Ta2HfB4 (space group Immm) was studied in DFT-r2SCAN, where its DOS at EF equals 0.13 per eV per atom. Within DFT-r2SCAN, Zn3CuFe (space group P2_1/m) is found to have a DOS at EF of 0.34 per eV per atom.